Calculated properties

crystal  symmetry  functional  formation enthalpy [eV per atom]
YMg3P3  P-31m  r2SCAN+rVV10  -1.0
CaBi$_2$  Cmcm, orthorhombic  revTPSS  -0.6
BSeS  P$\bar{1}$, triclinic  r2SCAN+rVV10  -0.3
TiCoIrAg  P4$_2$22, tetragonal  PBEsol  -0.1